Calculated properties

| Crystal | Space group | Method | Quasiparticle residue at the top of the valence band | Quasiparticle renormalization factor Z at the CBM |
|---|---|---|---|---|
| Ag$_2$CdSSe$_3$Sn | Cm | GW (G0W0 from HSE06) | 0.76 | 0.79 |
| CuSeSrTe$_2$Y | Cmcm | GW (G0W0 from r²SCAN) | 0.75 | 0.78 |